{"compound": "intermetallic Mg6Ga5Sn", "space_group": "Cmmm", "method": "r²SCAN", "imaginary part of the interband dielectric function at 3 eV": 14, "imaginary part of the interband dielectric function at 5 eV": 2.1}
{"compound": "Cs2MoOS3", "space_group": "Pnma", "method": "r2SCAN+rVV10", "Cs 5p orbital occupancy per atom": 6.0, "DOS-weighted average of E − E_VBM over occupied Cs 5p states [eV]": -7.18, "Mo 4d orbital occupancy per atom": 4.5, "DOS-weighted average of E − E_VBM over occupied Mo 4d states [eV]": -3.38, "O 2p orbital occupancy per atom": 4.7, "DOS-weighted average of E − E_VBM over occupied O 2p states [eV]": -3.31}